Simulation summary

[r²SCAN] La4Ge2C (Cmce): sunlight absorbed by an opaque piece = 55 %, daylight through a 10 nm film = 32 %, width of hyperbolic range = 0.00 eV, mean interband ε2 from 800 to 2500 nm = 19